Computed values

[PBEsol] orthorhombic RhRuP in Pnma, #62: conventional cell volume (12 atoms) = 156.1 Å³
[r2SCAN] NaYSSe in R3m: volume of the unit cell (hexagonal axes, Z = 3) = 289.0 Å³